First-principles data

| compound | symmetry | theory | electrons per atom (filled shells, Cu 3d) | band centre from the valence band top (filled shells, Cu 3d) [eV] | electrons per atom (filled shells, Cd 4d) | band centre from the valence band top (filled shells, Cd 4d) [eV] | electrons per atom (filled shells, B 2p) | band centre from the valence band top (filled shells, B 2p) [eV] |
|---|---|---|---|---|---|---|---|---|
| Cu2CdB2O6 | P21/c | r2SCAN+U | 9.2 | -3.36 | 9.9 | -6.43 | 1.1 | -5.45 |